First-principles data

* Pd3Hg2 [No. 139]: r2SCAN meta-GGA minimum over directions of the r2SCAN phonon-limited resistivity ρ at 300 K 3.01 μΩ·cm, resistivity anisotropy ρ_max/ρ_min (r2SCAN) 1.23, resistivity due to phonon scattering at 77 K, calculated with Ziman's formula 0.68 μΩ·cm, r2SCAN phonon-limited TCR at 300 K 0.347 % per K, Drude relaxation time at 300 K (r2SCAN) 36.0 fs, plasma energy ħω_p (r2SCAN) 6.29 eV